Simulation summary

At the DFT (r2SCAN) level, Ra2YPtO6 (Fm-3m) shows a states at Fermi level with spin-orbit coupling of 0.51 per eV per atom.